Ca2In2S5 in P-3m1 was studied in r2SCAN+rVV10, where its constant-volume heat capacity at 50 K equals 54.9 J/(mol K), its constant-volume heat capacity at 100 K equals 122.4 J/(mol K), its constant-volume heat capacity at 200 K equals 185.4 J/(mol K), its constant-volume heat capacity at 298 K equals 205.2 J/(mol K), its constant-volume heat capacity at 600 K equals 219.6 J/(mol K) and its constant-volume heat capacity at 1000 K equals 222.3 J/(mol K).

HfSeS in P2₁/m, no. 11 was studied in r2SCAN+rVV10, where its constant-volume heat capacity at 50 K equals 21.6 J/(mol K), its constant-volume heat capacity at 100 K equals 45.0 J/(mol K), its constant-volume heat capacity at 200 K equals 64.2 J/(mol K), its constant-volume heat capacity at 298 K equals 69.6 J/(mol K), its constant-volume heat capacity at 600 K equals 73.5 J/(mol K) and its constant-volume heat capacity at 1000 K equals 74.4 J/(mol K).

Within r2SCAN meta-GGA, t-Fe₃B in I4̄, no. 82 is found to have a constant-volume heat capacity at 50 K of 10.0 J/(mol K), a constant-volume heat capacity at 100 K of 37.2 J/(mol K), a constant-volume heat capacity at 200 K of 70.4 J/(mol K), a constant-volume heat capacity at 298 K of 84.0 J/(mol K), a constant-volume heat capacity at 600 K of 95.2 J/(mol K) and a constant-volume heat capacity at 1000 K of 98.0 J/(mol K).

Within r2SCAN meta-GGA, K2PtC2 in P-3m1 is found to have a constant-volume heat capacity at 50 K of 41.5 J/(mol K), a constant-volume heat capacity at 100 K of 69.0 J/(mol K), a constant-volume heat capacity at 200 K of 92.5 J/(mol K), a constant-volume heat capacity at 298 K of 103.0 J/(mol K), a constant-volume heat capacity at 600 K of 114.5 J/(mol K) and a constant-volume heat capacity at 1000 K of 119.5 J/(mol K).

Within r2SCAN meta-GGA, LaCuO₂ (lanthanum copper oxide) in P6₃/mmc, no. 194 is found to have a constant-volume heat capacity at 50 K of 23.6 J/(mol K), a constant-volume heat capacity at 100 K of 47.2 J/(mol K), a constant-volume heat capacity at 200 K of 72.4 J/(mol K), a constant-volume heat capacity at 298 K of 84.0 J/(mol K), a constant-volume heat capacity at 600 K of 94.8 J/(mol K) and a constant-volume heat capacity at 1000 K of 98.0 J/(mol K).

Within r2SCAN+U, SrV2O(PO4)2 in Pnma is found to have a constant-volume heat capacity at 50 K of 36 J/(mol K), a constant-volume heat capacity at 100 K of 95 J/(mol K), a constant-volume heat capacity at 200 K of 182 J/(mol K), a constant-volume heat capacity at 298 K of 235 J/(mol K), a constant-volume heat capacity at 600 K of 305 J/(mol K) and a constant-volume heat capacity at 1000 K of 332 J/(mol K).

LuRhO₃ (lutetium rhodium oxide) in Pnma, no. 62 was studied in r2SCAN meta-GGA, where its constant-volume heat capacity at 50 K equals 18.0 J/(mol K), its constant-volume heat capacity at 100 K equals 42.0 J/(mol K), its constant-volume heat capacity at 200 K equals 76.5 J/(mol K), its constant-volume heat capacity at 298 K equals 96.0 J/(mol K), its constant-volume heat capacity at 600 K equals 116.0 J/(mol K) and its constant-volume heat capacity at 1000 K equals 121.5 J/(mol K).

Hf3Zn3C in Fd-3m was studied in r2SCAN meta-GGA, where its constant-volume heat capacity at 50 K equals 50.4 J/(mol K), its constant-volume heat capacity at 100 K equals 108.5 J/(mol K), its constant-volume heat capacity at 200 K equals 144.9 J/(mol K), its constant-volume heat capacity at 298 K equals 158.2 J/(mol K), its constant-volume heat capacity at 600 K equals 170.1 J/(mol K) and its constant-volume heat capacity at 1000 K equals 172.9 J/(mol K).

Within r2SCAN+U, CaV₂O₄ (calcium vanadium oxide) in P2₁/c, no. 14 is found to have a constant-volume heat capacity at 50 K of 7.7 J/(mol K), a constant-volume heat capacity at 100 K of 39.9 J/(mol K), a constant-volume heat capacity at 200 K of 101.5 J/(mol K), a constant-volume heat capacity at 298 K of 133.0 J/(mol K), a constant-volume heat capacity at 600 K of 162.4 J/(mol K) and a constant-volume heat capacity at 1000 K of 170.1 J/(mol K).

NiGeTeO₆ in P3̄1c, no. 163 was studied in r2SCAN+U, where its constant-volume heat capacity at 50 K equals 16.2 J/(mol K), its constant-volume heat capacity at 100 K equals 52.2 J/(mol K), its constant-volume heat capacity at 200 K equals 117.0 J/(mol K), its constant-volume heat capacity at 298 K equals 157.5 J/(mol K), its constant-volume heat capacity at 600 K equals 203.4 J/(mol K) and its constant-volume heat capacity at 1000 K equals 216.0 J/(mol K).

Within r2SCAN meta-GGA, HfNi2Si2 in I4/mmm is found to have a constant-volume heat capacity at 50 K of 23.5 J/(mol K), a constant-volume heat capacity at 100 K of 57.5 J/(mol K), a constant-volume heat capacity at 200 K of 94.0 J/(mol K), a constant-volume heat capacity at 298 K of 108.5 J/(mol K), a constant-volume heat capacity at 600 K of 120.0 J/(mol K) and a constant-volume heat capacity at 1000 K of 123.0 J/(mol K).

CrSnF4 in C2/c was studied in r2SCAN+U, where its constant-volume heat capacity at 50 K equals 33.6 J/(mol K), its constant-volume heat capacity at 100 K equals 73.8 J/(mol K), its constant-volume heat capacity at 200 K equals 115.8 J/(mol K), its constant-volume heat capacity at 298 K equals 131.4 J/(mol K), its constant-volume heat capacity at 600 K equals 144.6 J/(mol K) and its constant-volume heat capacity at 1000 K equals 147.6 J/(mol K).